First-principles data

crystal; symmetry; case; method; remark; result
(1 1 0) ordered Cd0.5Zn0.5O surface; Pna21, #33; CdO-terminated, with CdO beneath, from the bulk band edges; HSE06; -; CBM depth below vacuum 4.67 eV
hexagonal BN(0001)/tetragonal Ba3In2O6(001) heterojunction; -; -; r²SCAN+rVV10 with HSE06 band edges; -; "band offset VBM(BN) − VBM(Ba3In2O6) -1.39 eV; band offset CBM(BN) − CBM(Ba3In2O6) 2.01 eV"
Ca1 Ga2 In2 Ir1; Pmma, #51; -; r2SCAN; -; "mean Bader basin volume V_Bader of Ca 14.7 Å3; mean Bader basin volume V_Bader of Ir 24.0 Å3; mean Bader basin volume V_Bader of In 25.0 Å3; mean Bader basin volume V_Bader of Ga 17.5 Å3"
Cr0.125Mg0.875S; Fm-3m, #225; statistically disordered mixed crystal; r2SCAN; -; average magnitude of the local Cr spin moment (atomic spheres) 3.45 μ_B
Cs5Ti2S6; C2/c; -; r²SCAN+rVV10; -; ΔHf -1.61 eV per atom
Al1 Mn2 Mo1; Fm-3m, #225; ε_biax = -3% in the (001) plane; r2SCAN; doubtful; min. optical phonon freq. at Γ (imag. as negative) 168.9 cm⁻¹
Ba1 O6 Sb1 Sr1 Y1; P222, #16; -; r²SCAN + SOC; -; "hole-band spin splitting 0.00 meV; magnitude of the conduction-band spin splitting 0.00 meV"
trigonal SnS2(0001)/rhombohedral RbPrSe2(0001) interface, fit 2; -; -; r²SCAN+rVV10; -; "separation work 0.312 J/m²; shortest interfacial contact distance 3.25 Å; dipole potential step across the interface 3.20 eV"
F6 Ge1 H10 N4; P21/c, #14; -; r²SCAN+rVV10; -; "1s orbital population per H atom (occupied states) 0.4; mean energy of the filled hydrogen 1s states measured from the valence band edge -6.34 eV; 2p orbital population per F atom (occupied states) 5.6; mean energy of the filled fluorine 2p states measured from the valence band edge -3.00 eV"
rhombohedral Y2C(0001)/rhombohedral KTbS2(10-14) interface; -; -; r²SCAN+rVV10; -; "shortest interfacial contact distance 2.81 Å; dipole potential step across the interface 1.43 eV"
Hf5 Zn1; P4/mmm, #123; -; HSE06; -; volume 21.5 Å³ per atom
Cs2SbOF5; Cm; -; an optimally tuned hybrid (PBE-based); -; "tuned percentage of short-range HF exchange 28.6 %; ⟨r²⟩ − ⟨r⟩² of the Wannier function used for tuning 1.68 Å²"
Tl3Bi2Cl6F3; P321; -; r²SCAN+rVV10; -; "mean Bader basin volume V_Bader of Tl 31.7 Å3; mean Bader basin volume V_Bader of Bi 19.7 Å3; mean Bader basin volume V_Bader of Cl 29.9 Å3; mean Bader basin volume V_Bader of F 17.1 Å3"
Al5 Si1; Cmmm, #65; -; r2SCAN; -; "intensity reflection coefficient at 450 nm 90 %; intensity reflection coefficient at 550 nm 88 %; intensity reflection coefficient at 633 nm 85 %; intensity reflection coefficient at 650 nm 83 %"
Au3 Zn4; Immm, #71; -; r2SCAN; -; "mean Bader basin volume V_Bader of Au 20.3 Å3; mean Bader basin volume V_Bader of Zn 11.9 Å3"
Al1 Mg30 O32 Zn1; P4/mmm, #123; -; r2SCAN; -; calculated bandgap energy 0.00 eV
Al1 Co1 Ru1 Ti1; F-43m, #216; at T = 300 K; r2SCAN; -; "heat-carrier mean free path (median) 55 nm; κ-weighted median phonon speed 3.6 km s⁻¹; median τ of heat-carrying phonons 16 ps"
C1 O5 Sc5; C2/m, #12; -; r²SCAN with the coupling to phonons; -; γ (r2SCAN) 5.85 mJ/(mol K²)
Ba2 K3 O6 Pa1; C2/m, #12; -; r2SCAN; -; "ΔE_hull 0.0 meV per atom; cohesive energy per atom 5.26 eV per atom; ρ_calc 5.09 g/cm³; heat of formation with spin-orbit effects included -2.765 eV per atom"
Ca1 Pd2 Y1; P4/mmm, #123; -; r2SCAN; -; "imaginary part of the interband dielectric function at 0.5 eV 33; imaginary part of the interband dielectric function at 0.75 eV 17; imaginary part of the interband dielectric function at 1 eV 23; imaginary part of the interband dielectric function at 1.25 eV 25; imaginary part of the interband dielectric function at 1.5 eV 20; imaginary part of the interband dielectric function at 2 eV 7.6"
ordered Mg0.25Cd0.5Zn0.25Te; I-4, #82; hole transport; HSE06 + SOC; -; "Seebeck coefficient (1e+18 cm⁻³ doping, 300 K) 482 μV K⁻¹; Seebeck coefficient (1e+19 cm⁻³ doping, 300 K) 287 μV K⁻¹; Seebeck coefficient (1e+20 cm⁻³ doping, 300 K) 117 μV K⁻¹; Seebeck coefficient (1e+21 cm⁻³ doping, 300 K) 34 μV K⁻¹"
As2 Ca1 Ir1 Ru1; I-4m2, #119; -; r2SCAN; -; "ωp 3.94 eV; root-mean-square Fermi velocity 5.49 ×10⁵ m/s; resistivity–mean free path product (ρλ) 18.2 ×10⁻¹⁶ Ω m²; smallest intraband plasma frequency 3.88 eV; largest principal value of ωp 4.04 eV; ρ × λ (best axis) 16.2 ×10⁻¹⁶ Ω m²"
C10H16Cl4CuN2; P1, #1; -; r²SCAN+rVV10; -; "energy offset ΔE to the next same-spin valence band 0.05 eV; energy offset to the valence-band maximum of the other spin channel 0.00 eV"
LaAlO3; I4/mcm; -; r2SCAN; -; "electron DOS effective mass 0.58 mₑ; CB effective density of states at 300 K 1.1e+19 cm⁻³; CB1–CB2 separation 0.44 eV; hole mass 1.7 mₑ; density-of-states mass md* for holes 2.6 mₑ; valence-band effective DOS at 300 K 1e+20 cm⁻³"